Computed values

| Crystal | Symmetry | System | Functional | Remark | Result |
|---|---|---|---|---|---|
| Cs2CrF6 | Fm-3m, No. 225 | - | r2SCAN+U shifted to the HSE06 gap | - | long-wavelength limit of the optical refractive index n_∞ 1.52; ε_∞ 2.31; RI at 589 nm 1.53; reciprocal dispersive power 46; absorption threshold for vertical transitions at α = 1 μm⁻¹ 3.37 eV; computed absorption onset energy minus bandgap 0.09 eV |
| BiTa3O9 (10-2) surface | P21/m, No. 11 | top layer 2 O, then 2 O and O, from the bulk band edges | r²SCAN | - | E_vac − E_VBM 7.90 eV |
| ZrCoAu | Cmcm, No. 63 | - | r²SCAN | - | ρλ product along the least favorable axis 56.1 ×10⁻¹⁶ Ω m² |
| Hf4InSnB2 | P-6m2, No. 187 | - | r²SCAN | - | unscreened intraband plasma energy 4.15 eV; smallest principal Drude plasma energy ħω_p 1.48 eV; first (lowest) plasmon energy 16.05 eV; solar absorptance of an opaque sample 47 %; daylight transmittance of a 10 nm film 32 %; energy width ΔE of the hyperbolic window 0.00 eV |
| Rb2O2H2SeCl4 | Cmc21, No. 36 | - | r²SCAN | signs depend on the cell's orientation | d32 (SHG) -1.85 pm/V; d31 (SHG) -1.43 pm/V; d33 (SHG) 0.38 pm/V |
| LiSnBr3 | P21/m, No. 11 | shear strain of +2.25% between the [100] and [010] directions | PBEsol | - | lowest q = 0 optical phonon frequency ν_opt (minus sign if imaginary) 24.10 1/cm; ε_∞ (isotropic average) 4.258; isotropically averaged refractive index n(λ → ∞) 2.063 |
| Cs2La6N2Te7 | C2/m, No. 12 | - | r2SCAN+rVV10 | - | magnitude of the N quadrupole coupling constant 0.802 MHz; position of the highest-frequency peak in the nitrogen NQR spectrum 0.733 MHz |
| (InxLu1−x)2O3 (x = 0.25) | Ia-3, No. 206 | statistically disordered mixed crystal | r²SCAN | - | mixing enthalpy 18.4 meV atom⁻¹; regular-solution interaction parameter 0.245 eV per shared site; ρ_calc 8.90 g/cc; deviation from Vegard's law, (V − V_Vegard)/V_Vegard 0.2 % |